Calculated properties

famatinite (Cu3SbS4) by PBEsol => volume of the conventional unit cell 303.8 Å³, number of formula units Z 2
ZrHfCl8 [P2] by PET-MAD-S 1.6+D3(BJ) (machine-learned potential) => cell volume (10 atoms) 272.7 Å³
Rh2CuTe4 [Fd-3m] by r²SCAN => cell volume (56 atoms) 1341 Å³
PdCoNb [Imm2] by WC => volume of the conventional unit cell 85.40 Å³, number of formula units Z 2